Simulation summary

We ran r²SCAN on AgAlP2Se6 in C2 (remark: signs depend on the cell's orientation) and found that its second harmonic generation (SHG) coefficient d<sub>16</sub> is -77.3 pm/V, its second harmonic generation (SHG) coefficient d<sub>22</sub> is 73.7 pm/V, its second harmonic generation (SHG) coefficient d<sub>23</sub> is -3.15 pm/V and its second harmonic generation (SHG) coefficient d<sub>14</sub> is -0.41 pm/V.

When Ga<sub>2</sub>ZnTe<sub>2</sub>Se<sub>2</sub> in P1 is calculated with r²SCAN (remark: signs depend on the cell's orientation), the second harmonic generation (SHG) coefficient d<sub>33</sub> is 5.95 pm/V, the second harmonic generation (SHG) coefficient d<sub>11</sub> is -5.41 pm/V, the second harmonic generation (SHG) coefficient d<sub>16</sub> is 3.19 pm/V and the second harmonic generation (SHG) coefficient d<sub>13</sub> is 3.17 pm/V.

When V<sub>3</sub>O<sub>10</sub>As in P-4m2 is calculated with r²SCAN (remark: signs depend on the cell's orientation), the second harmonic generation (SHG) coefficient d<sub>31</sub> is -3.42 pm/V.